Computed values

Q: What does r2SCAN+U give for a (10-1)-oriented surface of NiMg2O3 (C2/m) (top layer NiMg2O3, then NiMg2O3)?
A: The outer atoms move out from slab middle (O) is 0.02 Å, the outer atoms move out from slab middle (Mg) is -0.02 Å and the outer atoms move out from slab middle (Ni) is -0.04 Å.

Q: What does r2SCAN+rVV10 give for a (10-17)-oriented surface of SnSe2 (R-3m) (top layer Se, then Sn)?
A: The outer atoms move out from slab middle (Se) is -0.10 Å.

Q: What does DFT-r2SCAN give for a (010)-oriented surface of FeAg2F6 (C2/m) (top layer Ag, then 2 F)?
A: The outer atoms move out from slab middle (Ag) is -0.09 Å.

Q: What does DFT-r2SCAN give for the (0001) surface of BaSrPd2P2 (P-3m1) (ending in half a plane of Ba over PdP)?
A: The outer atoms move out from slab middle (Ba) is -0.39 Å.